Simulation summary

1. Ga<sub>5</sub>NAs<sub>3</sub>P [R3m]: PET-OMat-S (machine-learned potential) unit cell volume (hexagonal axes, 30 atoms) 621.7 Å³
2. SbAs<sub>3</sub>Se<sub>6</sub> [P2<sub>1</sub>]: r²SCAN+rVV10 volume of the conventional unit cell 537.2 Å³, number of formula units Z 2, volume per atom 26.86 Å³
3. Sr4Mo3O10 [I4/mmm]: DFT (r2SCAN) cell volume 451.5 Å³, number of formula units Z 2, volume per atom 13.28 Å³
4. Sb<sub>4</sub>Se<sub>4</sub>BrCl<sub>3</sub> [Cm]: rVV10 cell volume V 701.0 Å³, number of atoms in the cell 24
5. MgLi2SnSSe3 [Cm]: BEEF-vdW cell volume 405.0 Å³, number of formula units Z 2
6. CaSb<sub>2</sub>F<sub>12</sub> [P-1]: r²SCAN+rVV10 unit cell volume (Z = 1) 212.7 Å³, volume per atom 14.18 Å³
7. LiLuF4 [I41/a]: DFT (PBEsol) conventional cell volume (Z = 4) 274.8 Å³
8. MgP<sub>2</sub>Mo<sub>2</sub>O<sub>10</sub> [P1]: DFT (PBE) volume of the unit cell 190.5 Å³, number of atoms in the cell 15
9. Ba-Cu-Zn compound BaCuZn<sub>3</sub> [Pm-3m]: hybrid DFT (HSE06) volume of the conventional unit cell 113.5 Å³, number of atoms in the cell 5
10. zinc tin nitride [P-6m2]: PBE+D3(BJ) cell volume 52.90 Å³, number of formula units Z 1, volume per atom 13.22 Å³
11. BaSr2Zn4 [Immm]: hybrid DFT (HSE06) volume of the conventional unit cell 439.8 Å³, number of formula units Z 2
12. NaMo<sub>3</sub>Te<sub>9</sub> (sodium molybdenum telluride) [Cm]: r²SCAN+rVV10 unit cell volume 771.9 Å³, number of atoms in the cell 26
13. Pb<sub>4</sub>SnSe<sub>5</sub> (lead tin selenide) [I4/mmm]: DFT (PBE) unit cell volume (20 atoms) 589.3 Å³
14. La-Cu-Bi compound La<sub>5</sub>CuBi<sub>3</sub> [P6<sub>3</sub>/mcm]: r²SCAN+rVV10 conventional cell volume (Z = 2) 559.6 Å³, volume per atom 31.09 Å³
15. Y2Ru3Ge [R-3m]: DFT (r2SCAN) volume of the conventional unit cell (hexagonal axes, 18 atoms) 320.8 Å³, volume per atom 17.82 Å³
16. Hf-Pd-Cu-Ga compound HfPdCuGa [F-43m]: vdW-DF2 cell volume V 273.3 Å³, number of atoms in the cell 16
17. Bi4IrO9 [R-3c]: DFT (r2SCAN) conventional cell volume (hexagonal axes) 1169 Å³, number of atoms in the cell 84
18. BiSc<sub>11</sub>W<sub>12</sub>O<sub>48</sub> (bismuth scandium tungsten oxide) [P2/m]: r²SCAN+U unit cell volume (72 atoms) 853.9 Å³
19. YZrAsS<sub>5</sub> [P2<sub>1</sub>]: r²SCAN+rVV10 volume of the unit cell (Z = 4) 651.8 Å³
20. CoAu5Ga2Bi2 [P3m1]: MACE-MPA-0 (machine-learned potential) volume of the conventional unit cell 215.6 Å³, number of formula units Z 1
21. BaSrAl2Ge2N6 [Pmc21]: hybrid DFT (HSE06) unit-cell volume 321.4 Å³, number of atoms in the cell 24
22. Cr<sub>23</sub>C<sub>6</sub> (chromium carbide) [Fm-3m]: OFR2 unit cell volume 1147 Å³, number of formula units Z 4
23. ilmenite-type zinc metasilicate: DFT (PBEsol) volume of the conventional unit cell (hexagonal axes) 269.9 Å³, number of formula units Z 6
24. K [Im-3m]: DFT (r2SCAN) (remark: doubtful) cell volume 152.8 Å³, number of atoms in the cell 2
25. La-Y-Au-Zn compound LaYAuZn [P4mm]: DFT (PBEsol) conventional cell volume 94.64 Å³, number of atoms in the cell 4, volume per atom 23.66 Å³
26. Fe3Pt2Ni [P3m1]: DFT (PBEsol) unit cell volume (Z = 1) 76.69 Å³
27. Zr<sub>2</sub>TiVN<sub>4</sub> (zirconium titanium vanadium nitride) [R3m]: r²SCAN+D3(BJ)-ATM unit-cell volume (hexagonal axes, 24 atoms) 251.6 Å³
28. Nb-Rh compound NbRh<sub>3</sub> [Pm-3m]: LAK unit cell volume (4 atoms) 60.44 Å³
29. Ag2HgSI2 [Cmc21]: DFT (r2SCAN) cell volume 761.6 Å³, number of atoms in the cell 24
30. ZrGeSb [P4/nmm]: DFT (PBEsol) cell volume V (Z = 2) 123.4 Å³
31. Al<sub>2</sub>SeSCl<sub>2</sub> [Pm]: PET-MAD-S 1.6+D3(BJ) (machine-learned potential) unit cell volume (Z = 1) 146.4 Å³, volume per atom 24.40 Å³
32. Mg8Cu2Ag [C2/m]: DFT (r2SCAN) unit cell volume (Z = 2) 412.9 Å³, volume per atom 18.77 Å³